A (100) slab of Tm2SrO4 (Pnma, orthorhombic) (a half layer of Sr termination above O, from the bulk band edges) was studied in hybrid DFT (HSE06) (remark: 4f levels left out), where its surface IP equals 4.3 eV.
wurtzite GaN (P63mc) was studied in DFT (r2SCAN) (remark: signs depend on the cell's orientation), where its electronic part of the linear electro-optic coefficient r33 equals -0.46 pm/V, its electronic part of the linear electro-optic coefficient r13 equals 0.32 pm/V and its electronic part of the linear electro-optic coefficient r51 equals 0.31 pm/V.
A complex of a substitutional silicon impurity at the scandium site and a substitutional nitrogen impurity at the oxygen site in bixbyite scandium sesquioxide was studied in hybrid DFT (HSE06), where its metastable trap level Et − Ev (0/−) equals 5.40 eV, its metastable trap depth Ec − Et (0/−) equals 0.30 eV, its metastable trap level Et − Ev (−/2−) equals 5.04 eV and its metastable trap depth Ec − Et (−/2−) equals 0.65 eV.
GaPd2Mn (Fm-3m, cubic) was studied in PBEsol+SOC, where its density of electronic states g(E) within roughly 0.2 eV on either side of the Fermi level equals 0.487 states/eV per atom, its maximum site-projected spin moment equals 3.733 μB and its maximum absolute m_orb over all atomic sites equals 0.013 μB.
Within DFT (r2SCAN), Cu2Rh4Sr3 (C2/m, monoclinic) is found to have an EFG Vzz (Cu) of 3.87 ×10²¹ V/m², an asymmetry parameter of the electric field gradient at Cu of 0.66, a magnitude of e²qQ/h at the Cu site of 20.6 MHz and a highest NQR transition frequency for Cu of 11.0 MHz.
Within DFT (r2SCAN), Sn2CuSeS3 (R-3m, rhombohedral) is found to have an E_f of -0.4 eV per atom.
Within r2SCAN+rVV10, a MgAg (110)/CsAgO (110) junction is found to have a shortest interatomic distance across the interface of 1.94 Å and an interface dipole Δ of 2.73 eV.
Within DFT (r2SCAN), CuCo2La6 (Immm, orthorhombic) is found to have a La–Co nearest-neighbor distance of 2.51 Å and a La–Cu nearest-neighbor distance of 2.96 Å.